AlNaSiO4 (Pna21) was studied in r²SCAN+rVV10, where its unit cell volume (Z = 4) equals 360.4 Å³. Within r²SCAN, Au2Co5FeN2 (I4/mmm) is found to have a unit cell volume (Z = 2) of 226.0 Å³ and a volume per atom of 11.30 Å³. Within r²SCAN, HgBeGe2P4 (I-4) is found to have a unit cell volume of 317.1 Å³ and a number of atoms in the cell of 16. Within GGA-PBEsol, CoTiTa (Ima2) is found to have a unit cell volume (12 atoms) of 174.9 Å³ and a volume per atom of 14.57 Å³. PtIrO4 (Fdd2) was studied in GGA-PBEsol, where its unit cell volume (Z = 8) equals 508.3 Å³. Within r²SCAN, VBi2NaO6 (P21) is found to have a unit cell volume (Z = 2) of 298.6 Å³. CaSr2TeO6 (Fm-3m) was studied in r²SCANh, where its unit cell volume equals 557.2 Å³ and its number of atoms in the cell equals 40. GaCu2Ni3 (Cmmm) was studied in r²SCAN, where its unit cell volume equals 134.0 Å³ and its number of formula units Z equals 2. GaZnBaF7 (P21/c) was studied in r²SCAN, where its unit cell volume equals 524.0 Å³ and its number of atoms in the cell equals 40. Te2S5 (P2/c) was studied in r²SCAN+rVV10, where its unit cell volume equals 1152 Å³ and its number of atoms in the cell equals 42. NiFeAs (P4/nmm) was studied in GGA-PBE, where its unit cell volume (6 atoms) equals 77.10 Å³. Within CAM-B3LYP, Ge3SSe2 (C2/c) is found to have a unit cell volume (Z = 4) of 574.7 Å³ and a volume per atom of 23.94 Å³.